DFT results

In3GaPAs3 (space group #25) by LDA -> unit-cell volume 202.2 Å³, number of formula units Z 1, volume per atom 25.28 Å³
AuInTe2 (space group #121) by r²SCAN -> unit-cell volume 557.9 Å³, number of formula units Z 4, volume per atom 34.87 Å³